Calculated properties

Li8NbO6 in P-1, 300 K by r2SCAN → phonon frequency below which 50% of the heat is carried 85 1/cm, phonon frequency below which 90% of the heat is carried 288 1/cm
aluminum orthoniobate in Pbcn, 600 K by r2SCAN → phonon frequency below which 50% of the heat is carried 121 1/cm, phonon frequency below which 90% of the heat is carried 396 1/cm
SnP2S6 in R3, at 300 K by r2SCAN+rVV10 → phonon frequency below which 50% of the heat is carried 41 1/cm, phonon frequency below which 90% of the heat is carried 82 1/cm
2H-MoSe2 in P63/mmc, at 300 K by r2SCAN+rVV10 → phonon frequency below which 50% of the heat is carried 59 1/cm, phonon frequency below which 90% of the heat is carried 122 1/cm
Be2Sn2As3P in C2, 300 K by r2SCAN → phonon frequency below which 50% of the heat is carried 47 1/cm, phonon frequency below which 90% of the heat is carried 88 1/cm
AlAsO4 in Cmmm, at 300 K by r2SCAN → phonon frequency below which 50% of the heat is carried 148 1/cm, phonon frequency below which 90% of the heat is carried 380 1/cm
Ba2PdZrO6 in Fm-3m, 300 K by r2SCAN → phonon frequency below which 50% of the heat is carried 74 1/cm, phonon frequency below which 90% of the heat is carried 239 1/cm
Zn3Mn9O16 in P-4m2, at 600 K by r2SCAN+U → phonon frequency below which 50% of the heat is carried 74 1/cm, phonon frequency below which 90% of the heat is carried 262 1/cm